First-principles data

r2SCAN+rVV10 predicts that CoSrB [P4/nmm] has a Sr 4d projected DOS at the Fermi level (states/eV per Sr atom) of 0.28, a Co 3d projected DOS at the Fermi level (states/eV per Co atom) of 0.21 and a B 2p projected DOS at the Fermi level (states/eV per B atom) of 0.097.
r²SCAN predicts that Ga3Au2La [C2/m] has a La 5d projected DOS at the Fermi level (states/eV per La atom) of 0.75, a La 4f projected DOS at the Fermi level (states/eV per La atom) of 0.13, an Au 5d projected DOS at the Fermi level (states/eV per Au atom) of 0.097, a Ga 4s projected DOS at the Fermi level (states/eV per Ga atom) of 0.046 and a Ga 4p projected DOS at the Fermi level (states/eV per Ga atom) of 0.39.
r2SCAN+rVV10 gives RhLa6P2S3 [C2/m] a La 5d projected DOS at the Fermi level (states/eV per La atom) of 0.65, a La 4f projected DOS at the Fermi level (states/eV per La atom) of 0.068, a Rh 4d projected DOS at the Fermi level (states/eV per Rh atom) of 0.19, a P 3p projected DOS at the Fermi level (states/eV per P atom) of 0.065 and a S 3p projected DOS at the Fermi level (states/eV per S atom) of 0.039.
r²SCAN gives In5Ga3 [Cmmm] an In 5s projected DOS at the Fermi level (states/eV per In atom) of 0.12, an In 5p projected DOS at the Fermi level (states/eV per In atom) of 0.29, a Ga 4s projected DOS at the Fermi level (states/eV per Ga atom) of 0.11 and a Ga 4p projected DOS at the Fermi level (states/eV per Ga atom) of 0.27.
r²SCAN gives Fe4Ge [P-1] a Fe 3d projected DOS at the Fermi level (states/eV per Fe atom) of 0.35, a Ge 4s projected DOS at the Fermi level (states/eV per Ge atom) of 0.041 and a Ge 4p projected DOS at the Fermi level (states/eV per Ge atom) of 0.27.
r²SCAN predicts that Hf3Co2RhGa3 [P-62m] has a Hf 5d projected DOS at the Fermi level (states/eV per Hf atom) of 0.60, a Co 3d projected DOS at the Fermi level (states/eV per Co atom) of 0.61, a Rh 4d projected DOS at the Fermi level (states/eV per Rh atom) of 0.82, a Ga 4s projected DOS at the Fermi level (states/eV per Ga atom) of 0.021 and a Ga 4p projected DOS at the Fermi level (states/eV per Ga atom) of 0.50.
r²SCAN gives Sn5In2Ir5 [I4mm] an Ir 5d projected DOS at the Fermi level (states/eV per Ir atom) of 0.67, an In 5s projected DOS at the Fermi level (states/eV per In atom) of 0.062, an In 5p projected DOS at the Fermi level (states/eV per In atom) of 0.27, a Sn 5s projected DOS at the Fermi level (states/eV per Sn atom) of 0.069 and a Sn 5p projected DOS at the Fermi level (states/eV per Sn atom) of 0.32.
r²SCAN predicts that Sc3Rh2Al9 [Immm] has a Sc 3d projected DOS at the Fermi level (states/eV per Sc atom) of 0.40, a Rh 4d projected DOS at the Fermi level (states/eV per Rh atom) of 0.34 and an Al 3p projected DOS at the Fermi level (states/eV per Al atom) of 0.14.
r2SCAN+rVV10 predicts that Ba3Pt2As4 [C2/m] has a Ba 5d projected DOS at the Fermi level (states/eV per Ba atom) of 0.20, a Pt 5d projected DOS at the Fermi level (states/eV per Pt atom) of 0.37, an As 4s projected DOS at the Fermi level (states/eV per As atom) of 0.019 and an As 4p projected DOS at the Fermi level (states/eV per As atom) of 0.42.
r²SCAN gives Sn2AgCuLa [I-4m2] a La 5d projected DOS at the Fermi level (states/eV per La atom) of 0.47, a La 4f projected DOS at the Fermi level (states/eV per La atom) of 0.094, a Cu 3d projected DOS at the Fermi level (states/eV per Cu atom) of 0.079, an Ag 4d projected DOS at the Fermi level (states/eV per Ag atom) of 0.049, a Sn 5s projected DOS at the Fermi level (states/eV per Sn atom) of 0.020 and a Sn 5p projected DOS at the Fermi level (states/eV per Sn atom) of 0.28.
r²SCAN predicts that Zn3MgRb2F12 [R-3m] has a Zn 3d projected DOS at the Fermi level (states/eV per Zn atom) of 0.49 and a F 2p projected DOS at the Fermi level (states/eV per F atom) of 0.27.
r²SCAN predicts that GaSc5 [Cm] has a Sc 3d projected DOS at the Fermi level (states/eV per Sc atom) of 0.57, a Ga 4s projected DOS at the Fermi level (states/eV per Ga atom) of 0.013 and a Ga 4p projected DOS at the Fermi level (states/eV per Ga atom) of 0.23.
r²SCAN gives FeMnY2Ge2C [Cm] an Y 4d projected DOS at the Fermi level (states/eV per Y atom) of 0.38, a Mn 3d projected DOS at the Fermi level (states/eV per Mn atom) of 0.53, a Fe 3d projected DOS at the Fermi level (states/eV per Fe atom) of 0.88, a Ge 4s projected DOS at the Fermi level (states/eV per Ge atom) of 0.015, a Ge 4p projected DOS at the Fermi level (states/eV per Ge atom) of 0.19 and a C 2p projected DOS at the Fermi level (states/eV per C atom) of 0.11.
r²SCAN gives SrMgAgGe2 [I-4m2] a Sr 4d projected DOS at the Fermi level (states/eV per Sr atom) of 0.18, an Ag 4d projected DOS at the Fermi level (states/eV per Ag atom) of 0.057, a Ge 4s projected DOS at the Fermi level (states/eV per Ge atom) of 0.023 and a Ge 4p projected DOS at the Fermi level (states/eV per Ge atom) of 0.35.
r²SCAN predicts that AlPd2Sr [P6_3/mmc] has a Sr 4d projected DOS at the Fermi level (states/eV per Sr atom) of 0.38, a Pd 4d projected DOS at the Fermi level (states/eV per Pd atom) of 0.16 and an Al 3p projected DOS at the Fermi level (states/eV per Al atom) of 0.52.
r2SCAN+rVV10 predicts that Sr4P [Pm-3m] has a Sr 4d projected DOS at the Fermi level (states/eV per Sr atom) of 0.51 and a P 3p projected DOS at the Fermi level (states/eV per P atom) of 0.16.